Simulation summary

DFT-HSE06 predicts that ruthenium substitution for nickel at the NiSi(100)/Si(111) interface (1.3×10¹⁴ atoms/cm²) (remark: the contact is strongly strained; an idealized interface; the same calculation in r2SCAN failed its lab check) has an interfacial segregation energy relative to bulk NiSi of -0.35 eV. DFT-HSE06 gives Bi in place of Si at the interface of NiSi2(001) on Si(001) (1.69×10¹⁴ per cm²) (remark: an idealized interface; the same calculation in r2SCAN failed its lab check) a segregation energy from bulk Si of -0.18 eV, an interfacial segregation energy relative to bulk NiSi2 of -1.45 eV and a site energy inside NiSi2 with respect to that inside Si of 1.27 eV. DFT-HSE06 predicts that interfacial Ir_Ni in NiSi2(001)/Si(001) (1.69×10¹⁴ atoms/cm²) (remark: an idealized interface; the same calculation in r2SCAN failed its lab check) has an interfacial segregation energy relative to bulk NiSi2 of 0.15 eV and an n-type SBH modulation by the interfacial dopant, relative to the undoped contact of 0.02 eV. DFT-r2SCAN predicts that an interstitial fluorine atom at the interface of Al0.5Ga0.5As grown on (001)-oriented GaAs (0.78×10¹⁴ atoms/cm²) has an interfacial segregation energy relative to bulk GaAs of -0.80 eV and an interfacial segregation energy relative to bulk Al0.5Ga0.5As of -0.07 eV. DFT-HSE06 gives substitutional C on the Ge site at the GaAs/Ge(001) interface (1.55×10¹⁴ atoms/cm²) a segregation energy from bulk Ge of -0.34 eV and a band offset shift (GaAs − Ge) of 0.07 eV. DFT-HSE06 gives substitutional Pt on the Pd site at the Pd(001)/GaAs(001) interface (1.56×10¹⁴ atoms/cm²) (remark: this method puts another site lower; an idealized interface; the same calculation in r2SCAN failed its lab check on Si and Ge) a segregation energy from bulk Pd of 0.13 eV. DFT-HSE06 gives Sb_Si at the graded SiO2/Si(111) interface (1.95×10¹⁴ atoms/cm²) (remark: a nearly equal site gives another shift; an idealized interface; this method failed its lab check) a segregation energy from bulk Si of 0.11 eV. DFT-HSE06 predicts that Tl_Ge or Tl_Si at the Si0.5Ge0.5/Si(110) interface (1.19×10¹⁴ atoms/cm²) (remark: the alloy is an ordered stand-in) has a segregation energy from bulk Si of -0.25 eV, an interfacial segregation energy relative to bulk Si0.5Ge0.5 of 0.02 eV and a site energy inside Si0.5Ge0.5 with respect to that inside Si of -0.27 eV. DFT-r2SCAN gives palladium substitution for titanium at the TiSi(111)/Si(001) interface (0.56×10¹⁴ atoms/cm²) (remark: another sort of site lies lower; an idealized interface; this method failed its lab check) an interfacial segregation energy relative to bulk TiSi of -0.95 eV and an n-type SBH modulation by the interfacial dopant, relative to the undoped contact of 0.03 eV. DFT-HSE06 predicts that magnesium substituting for gallium at the Pd(001)/GaAs(001) interface (1.56×10¹⁴ atoms/cm²) (remark: the reference site may not be converged; an idealized interface; the same calculation in r2SCAN failed its lab check on Si and Ge) has an interfacial segregation energy relative to bulk GaAs of -0.64 eV. DFT-r2SCAN predicts that platinum substitution for nickel at the NiSi(010)/Si(001) interface (0.84×10¹⁴ atoms/cm²) (remark: an idealized interface; this method failed its lab check) has an interfacial segregation energy relative to bulk NiSi of -0.54 eV and an n-type SBH modulation by the interfacial dopant, relative to the undoped contact of -0.01 eV.